## BiIn2GaS6 (bismuth indium gallium sulfide) in P21/m
r2SCAN+rVV10 results
density: 5.00 g/cm³
energy above competing phases: -3 meV/atom
cohesive energy: 3.63 eV/atom

## AgSn5Te6 in C2/m
r2SCAN+rVV10 results
elastic constant (C44): 29.7 GPa
elastic constant (C55): 31.2 GPa
elastic constant (C66): 21.7 GPa
elastic constant (C15): -13.0 GPa
elastic constant (C25): 11.6 GPa
elastic constant (C35): -2.4 GPa

## NiPt in C2/m, neutral Pt vacancy (next to 8 Ni and 4 Pt), 32-atom cell, Ni-rich
HSE06 results
remark: doubtful: it includes the strain energy of another functional's geometry
formation energy: 0.21 eV

## Ti5Sb8 (titanium antimonide) in I4122
r2SCAN results
volume: 21.5 Å³/atom

## Ni3PtAl4 intermetallic in P4/mmm, wavelength: 633, thickness: 10
r2SCAN, from the optical spectrum results
plasma energy of the free electrons: 6.61 eV

## BaPbNiF6 (barium lead nickel fluoride) in P3
r2SCAN+U shifted to the HSE06 gap results
refractive index at 589 nm (across c): 1.72
refractive index at 589 nm (along c): 1.69

## BaGaSb (barium gallium antimonide) in P3m1
r2SCAN+rVV10 results
nearest neighbours (Ga–Sb): 2.83 Å
nearest neighbours (Ba–Ga): 3.26 Å

## CaCu3Ga2 intermetallic in P6/mmm
r2SCAN results
volume: 15.9 Å³/atom

## Sc3In3TiS8 in R-3m
r2SCAN results
remark: has imaginary modes; may be too low, without LO-TO splitting
highest phonon frequency: 371 cm-1

## Bi2AsSeCl in I-4m2, under 2 GPa
LDA results
volume: 25.7 Å³/atom

## HfVF6 in Fm-3m
r2SCAN results
shear modulus: 36 GPa
Young's modulus: 94 GPa

## Ti2VO6 (titanium vanadium oxide) in Pnnm
r2SCAN+U results
formation energy: -2.97 eV/atom